DFT results

Compound  Space group  Case  Functional  Result
MgZnNI  Pnma, #62  -  r²SCAN  r2SCAN gap without the coupling 3.06 eV
Fe₂Co₅Ni₃  P3m1, #156  point defect Mn_Fe (next to 3 Co, 6 Fe and 3 Ni), 25% Mn  GGA-PBEsol  lattice constant a 2.450 Å; lattice constant c 19.97 Å; mean distance from the doped site to its 12 nearest neighbours 2.422 Å; change in volume per atom -0.736 %
Sr₄AuGa  P4/mmm, #123  -  r2SCAN+rVV10  nearest neighbours (Sr–Au) 3.28 Å; nearest neighbours (Sr–Ga) 3.32 Å
CaLaFeVO6  Pc  neutral O vacancy, site 2a at 0.06 0.03 0.29, O-rich  r2SCAN+U  change of net moment 0.0 μB